Simulation summary

We ran HSE06 on n-type carriers in YAG (Al5O12Y3) (space group Ia-3d) and found that its Seebeck coefficient at 600 K and a carrier concentration of 1e+18 cm⁻³ is -591 μV K⁻¹, its Seebeck coefficient at 600 K and a carrier concentration of 1e+19 cm⁻³ is -394 μV K⁻¹, its Seebeck coefficient at 600 K and a carrier concentration of 1e+20 cm⁻³ is -206 μV K⁻¹ and its Seebeck coefficient at 600 K and a carrier concentration of 1e+21 cm⁻³ is -49 μV K⁻¹.
When Au2Ti3W (space group P4/mmm) is calculated with vdW-DF-cx (remark: doubtful), the maximum local spin moment is 0.794 μ_B.
When Cl6Cs2NaRh (space group Fm-3m) is calculated with PBEsol, the conduction-band effective mass is 0.70 mₑ.
We ran r2SCAN on LaN3O3SrTa2 (space group P1) (remark: signs depend on the cell's orientation) and found that its electro-optic coefficient r33 is 44.8 pm/V, its electro-optic coefficient r31 is -26.7 pm/V, its electro-optic coefficient r42 is 18.7 pm/V, its electro-optic coefficient r23 is 16.8 pm/V, its electro-optic coefficient r51 is 15.0 pm/V and its electro-optic coefficient r13 is 12.3 pm/V.
We ran LDA on a neutral Mg vacancy in MgPtPdAg (space group Pmmm) (32-atom cell) and found that its D(E) averaged from about 0.4 eV below to about 0.4 eV above EF is 0.513 states/eV per atom.
When Y2RhIrAl (space group Imm2) is calculated with r2SCAN, the electronic density of states at the Fermi level N(EF) is 0.49 per eV per atom.
When PtVO4 (space group I41md) is calculated with r2SCAN shifted to the HSE06 gap, the refractive index n (λ → ∞) is 2.89, the high-frequency dielectric constant ε∞ is 8.36, the RI at 589 nm is 3.24, the birefringence Δn at long wavelengths is 0.173, the birefringence at 589 nm is 0.179 and the direct absorption onset at α = 1 μm⁻¹ is 2.48 eV.
We ran r2SCAN+U and HSE06 on Fe2O3 (space group Pna2_1) (remark: signs depend on the cell's orientation) and found that its e15 is -0.47 C/m², its e24 is -0.22 C/m², its e31 is -0.09 C/m², its e32 is 0.29 C/m² and its e33 is -0.68 C/m².
When CoGeLi2S4(010) surface (space group Pc) (outermost layer LiCoS2, subsurface S, from the bulk band edges) is calculated with HSE06, the valence band maximum below the vacuum level is 6.68 eV.
We ran MACE-MPA-0 (machine-learned potential) on the (100) surface of LaRuIrGa2 (space group I-4m2) (8.7 Å film) and found that its surface energy per unit area is 1.43 J/m².
We ran r2SCAN+rVV10 on MnSe(100) [Fm-3m] on a Cu3TaSe4(100) [P-43m] substrate and found that its shortest interatomic distance across the interface is 2.44 Å.
When the (110) surface of Hf2MnIr (space group P4/mmm) (4.5 Å film) is calculated with PBEsol+SOC, the computed band gap Eg is 0.00 eV.
We ran r2SCAN with spin–orbit coupling on C12H10N2S2Sn (space group P-1) and found that its hole-band spin splitting is 0.00 meV, its valence-band spin-splitting coefficient α is 0.00 eV Å, its magnitude of the conduction-band spin splitting is 0.00 meV and its conduction-band spin-splitting coefficient α is 0.00 eV Å.
We ran r2SCAN on CaGe2Y2 (space group P4/mbm) and found that its bare Drude plasma energy is 2.03 eV, its lowest plasmon frequency is 14.10 eV, its solar absorptivity of the opaque material is 54 %, its light transmittance τv of a 10 nm layer is 28 %, its bandwidth of hyperbolic dispersion is 0.00 eV and its mean imaginary part of the interband dielectric function from 800 to 2500 nm is 16.
We ran r2SCAN+U and HSE06 on Mg2VWO6 (space group P1) (remark: signs depend on the cell's orientation) and found that its e11 is -0.11 C/m², its e12 is -0.19 C/m², its e13 is 0.07 C/m², its e14 is -0.30 C/m², its e15 is -0.20 C/m² and its e16 is 0.10 C/m².
We ran r2SCAN on Au2GeMg5 (space group Pbam) and found that its ε′(633 nm) is -13 and its absorptive part ε2 of the complex permittivity for 633 nm light is 21.